Simulation summary

formula	space group	method	layer spacing in the crystal [Å]	shortest contact between layers [Å]
CoTiSe<sub>4</sub>	P2/m, monoclinic	r2SCAN+rVV10	6.17	3.72